First-principles data

| Crystal | Space group | Case | Method | Heat-carrier mean free path (median) [nm] | Median group speed of heat-conducting phonon modes [km s⁻¹] | Median τph (heat carriers) [ps] |
|---|---|---|---|---|---|---|
| BaTiTeO6 | P312, no. 149 | at 300 kelvin | r2SCAN | 24 | 2.8 | 9.7 |
| LiBa2GaS4 | P21/m, no. 11 | at 300 kelvin | r2SCAN+rVV10 | 7.8 | 2.1 | 3.6 |
| Ba2MgS3 | Pnma, no. 62 | at 600 kelvin | r2SCAN+rVV10 | 19 | 2.3 | 7.7 |
| bismuth metaphosphate | P21/c, no. 14 | at 300 kelvin | r2SCAN | 15 | 2.0 | 6.7 |
| stannite copper zinc germanium selenide | - | at 300 kelvin | r2SCAN | 170 | 2.4 | 69 |
| La4O4Se3 | Amm2 | at 300 K | r2SCAN | 25 | 2.3 | 11 |
| monoclinic fergusonite lutetium niobate | - | at 600 kelvin | r2SCAN | 7.1 | 2.8 | 2.3 |
| neodymium disulfide | P21/c, no. 14 | at 600 kelvin | r2SCAN | 9.7 | 2.5 | 3.8 |
| Hf3SiO8 | P-43m, no. 215 | at 300 kelvin | r2SCAN | 18 | 2.9 | 6.4 |
| AgZnRhF6 | P-31c, no. 163 | at 300 kelvin | r2SCAN | 7.3 | 1.7 | 4.2 |
| Gd7CoI12 | P1, no. 1 | at 600 kelvin | r2SCAN+rVV10 | 14 | 1.4 | 8.6 |
| RuAsP | Pmn21 | at 300 K | r2SCAN | 82 | 3.5 | 22 |
| Ba6As3O | Cmc21, no. 36 | at 300 kelvin | r2SCAN+rVV10 | 29 | 1.5 | 15 |
| MgInGaSe4 | I-4, no. 82 | at 300 kelvin | r2SCAN+rVV10 | 80 | 1.9 | 36 |
| CeMn(AsO4)2 | I-4m2, no. 119 | at 300 kelvin | r2SCAN+U | 10 | 2.6 | 2.8 |
| ordered Sr0.2Ca0.8Te | I4/mmm, no. 139 | at 300 kelvin | r2SCAN+rVV10 | 46 | 1.9 | 25 |
| MnIn2Se3S | P1 | at 600 K | r2SCAN+rVV10 | 35 | 1.9 | 16 |
| AuCrF6 | R-3 | at 300 K | r2SCAN+U | 47 | 3.1 | 15 |
| SrCo6O11 | P63/mmc, no. 194 | at 300 kelvin | r2SCAN+U | 59 | 4.0 | 14 |
| In2Te2S | Imm2 | at 300 K | r2SCAN+rVV10 | 31 | 1.4 | 20 |
| Ba2SrSeO6 | Fm-3m, no. 225 | at 600 kelvin | r2SCAN | 2.3 | 2.4 | 1.4 |
| MgGaMoO4 | Imma | at 600 K | r2SCAN+U | 64 | 3.7 | 14 |
| Nb2Se | C2/m, no. 12 | at 300 kelvin | r2SCAN | 28 | 2.5 | 11 |
| KNdSiS4 | P21, no. 4 | at 300 kelvin | r2SCAN+rVV10 | 16 | 2.1 | 7.1 |